Crystal & Symmetry & System & Theory & Result \\
\hline
AgCuAl$_2$Te$_4$ (silver copper aluminum telluride) & I-42m & Si-for-Al substitution & r2SCAN+rVV10 with HSE06 band edges & PL FWHM (300 K, hole capture, initial charge 0) 0.26 eV \\
CuNiF$_4$ (copper nickel fluoride) & Cmmm & - & r2SCAN+U & mean atoms-in-molecules (AIM) basin volume for Cu 8.7 Å3; mean atoms-in-molecules (AIM) basin volume for Ni 8.9 Å3; mean atoms-in-molecules (AIM) basin volume for F 12.3 Å3 \\